Calculated properties

Ca<sub>2</sub>MgPd<sub>2</sub>Ga<sub>5</sub> [P4/mbm]; DFT-r2SCAN; energy above hull 107 meV/atom; cohesive energy 3.37 eV/atom; states at Fermi level 0.34 per eV per atom; unenhanced Sommerfeld coefficient 8.0 mJ/(mol K²); density 5.85 g/cm³
VFeNiIr [Pmmm]; DFT-r2SCAN; energy above hull 18 meV/atom; cohesive energy 5.62 eV/atom; states at Fermi level 0.48 per eV per atom; unenhanced Sommerfeld coefficient 4.56 mJ/(mol K²); density 11.96 g/cm³; formation energy with spin-orbit coupling -0.336 eV/atom
MoCo<sub>8</sub> [I4/mmm]; DFT-r2SCAN; energy above hull 143 meV/atom; cohesive energy 4.68 eV/atom; states at Fermi level 0.98 per eV per atom; unenhanced Sommerfeld coefficient 20.79 mJ/(mol K²); density 9.24 g/cm³
Ti<sub>2</sub>NiZn<sub>2</sub> [P4/nmm]; DFT-r2SCAN; energy above hull 74 meV/atom; cohesive energy 3.66 eV/atom; states at Fermi level 0.54 per eV per atom; unenhanced Sommerfeld coefficient 6.40 mJ/(mol K²); density 6.67 g/cm³